First-principles data

- Ni1 Ru4 V3 [I4/mmm]: DFT (r2SCAN) first-neighbor distance r(V–Ru) 2.48 Å, first-neighbor distance r(Ni–Ru) 2.59 Å
- Ba2 K3 O6 Pa1 [C2/m]: DFT (r2SCAN) first-neighbor distance r(Pa–O) 2.21 Å, first-neighbor distance r(Ba–O) 2.69 Å, first-neighbor distance r(K–O) 2.74 Å
- Ba1 Ni1 O5 Tb2 [Immm]: r²SCAN+U first-neighbor distance r(Ni–O) 1.89 Å, first-neighbor distance r(Tb–O) 2.26 Å, first-neighbor distance r(Ba–O) 2.89 Å
- F6 Rh1 Sn1 [P1̄]: DFT (r2SCAN) first-neighbor distance r(Sn–F) 1.94 Å, first-neighbor distance r(Rh–F) 2.05 Å
- RuI2Br [Ama2]: r²SCAN+rVV10 first-neighbor distance r(Ru–Br) 2.55 Å, first-neighbor distance r(Ru–I) 2.64 Å
- S5 Sc6 [C2/m]: DFT (r2SCAN) first-neighbor distance r(Sc–S) 2.52 Å
- Sn2 Zn1 Zr8 [C2/m]: DFT (r2SCAN) minimum Zr–Zr interatomic distance 3.01 Å, first-neighbor distance r(Zr–Sn) 3.03 Å, first-neighbor distance r(Zr–Zn) 3.08 Å
- Ba1 F6 Sn2 [C2/c]: DFT (r2SCAN) first-neighbor distance r(Sn–F) 2.05 Å, first-neighbor distance r(Ba–F) 2.69 Å
- Fr2PuO2Cl4 [C2/m]: r²SCAN+U first-neighbor distance r(Pu–O) 1.74 Å, first-neighbor distance r(Pu–Cl) 2.68 Å, first-neighbor distance r(Fr–Cl) 3.63 Å
- In3 N3 Sc4 Zr2 [C2/c]: DFT (r2SCAN) first-neighbor distance r(Sc–N) 2.23 Å, first-neighbor distance r(Zr–N) 2.24 Å, first-neighbor distance r(Zr–In) 3.14 Å
- Np3 O12 Tl2 Zn1 [C2/m]: DFT (r2SCAN) first-neighbor distance r(Np–O) 1.84 Å, first-neighbor distance r(Zn–O) 2.04 Å, first-neighbor distance r(Tl–O) 2.65 Å
- Mo1 Nb5 [P4/mmm]: DFT (r2SCAN) first-neighbor distance r(Nb–Mo) 2.79 Å, minimum Nb–Nb interatomic distance 2.84 Å
- Mg4Zn3Sn [P4/mmm]: DFT (r2SCAN) first-neighbor distance r(Mg–Zn) 2.84 Å, first-neighbor distance r(Mg–Sn) 3.06 Å
- VMoRh2 [P4/mmm]: DFT (r2SCAN) first-neighbor distance r(Mo–Rh) 2.70 Å, first-neighbor distance r(V–Rh) 2.70 Å
- In3 Se8 Tl3 U1 [R3̄m]: r²SCAN+rVV10 first-neighbor distance r(In–Se) 2.75 Å, first-neighbor distance r(U–Se) 2.86 Å, first-neighbor distance r(Tl–Se) 3.24 Å
- CuScTe2 [P3m1]: r²SCAN+rVV10 first-neighbor distance r(Cu–Te) 2.55 Å, first-neighbor distance r(Sc–Te) 2.89 Å
- Ba1 Mo2 O12 P3 [R3̄c]: DFT (r2SCAN) first-neighbor distance r(P–O) 1.53 Å, first-neighbor distance r(Mo–O) 2.03 Å, first-neighbor distance r(Ba–O) 2.76 Å
- B1 Ce1 Pt3 [P4mm]: DFT (r2SCAN) first-neighbor distance r(Pt–B) 2.11 Å, first-neighbor distance r(Ce–Pt) 2.90 Å
- C₃₀H₃₂N₂O₈ [P1̄]: r²SCAN+rVV10 first-neighbor distance r(H–N) 1.03 Å, first-neighbor distance r(C–H) 1.08 Å, first-neighbor distance r(C–O) 1.23 Å, first-neighbor distance r(C–N) 1.35 Å, minimum C–C interatomic distance 1.38 Å
- Co1 Rh3 Sb4 [Pm]: DFT (r2SCAN) first-neighbor distance r(Co–Sb) 2.61 Å, first-neighbor distance r(Rh–Sb) 2.64 Å
- Ta4Ni3S16 [C2/m]: r²SCAN+rVV10 first-neighbor distance r(Ni–S) 2.26 Å, first-neighbor distance r(Ta–S) 2.31 Å
- La3In3Al2 [Cmcm]: DFT (r2SCAN) first-neighbor distance r(In–Al) 2.81 Å, first-neighbor distance r(La–In) 3.36 Å
- B2 Os1 Ta2 [P4/mnc]: DFT (r2SCAN) minimum B–B interatomic distance 1.90 Å, first-neighbor distance r(Os–B) 2.37 Å, first-neighbor distance r(Ta–B) 2.41 Å
- In4 Mg1 Ti2 [I4/mmm]: DFT (r2SCAN) first-neighbor distance r(Mg–In) 2.94 Å, first-neighbor distance r(Ti–In) 2.94 Å
- EuBi(PO4)2 [I-4m2]: DFT (r2SCAN) first-neighbor distance r(P–O) 1.54 Å, first-neighbor distance r(Eu–O) 2.39 Å, first-neighbor distance r(Bi–O) 2.41 Å
- Ba1 Mg2 Rh1 [Cmcm]: DFT (r2SCAN) first-neighbor distance r(Mg–Rh) 2.73 Å, first-neighbor distance r(Ba–Rh) 3.16 Å
- Hf2 P1 S1 [R3m]: DFT (r2SCAN) first-neighbor distance r(Hf–P) 2.55 Å, first-neighbor distance r(Hf–S) 2.64 Å
- Au1 Pd6 Pt1 [C2/m]: DFT (r2SCAN) first-neighbor distance r(Pd–Pt) 2.75 Å, minimum Pd–Pd interatomic distance 2.76 Å, first-neighbor distance r(Pd–Au) 2.79 Å
- Bi2 Ca1 O4 [Fdd2]: DFT (r2SCAN) first-neighbor distance r(Bi–O) 2.16 Å, first-neighbor distance r(Ca–O) 2.35 Å
- At4 Ba5 Si1 [I4/m]: r²SCAN+rVV10 first-neighbor distance r(Ba–Si) 3.19 Å, first-neighbor distance r(Ba–At) 3.56 Å
- Bi5 La3 Rh6 [Pmmn]: DFT (r2SCAN) first-neighbor distance r(Rh–Bi) 2.66 Å, minimum Rh–Rh interatomic distance 2.78 Å, first-neighbor distance r(La–Rh) 3.07 Å, first-neighbor distance r(La–Bi) 3.30 Å
- Zr3Al3Si2 [P-62m]: DFT (r2SCAN) first-neighbor distance r(Al–Si) 2.53 Å, first-neighbor distance r(Zr–Si) 2.79 Å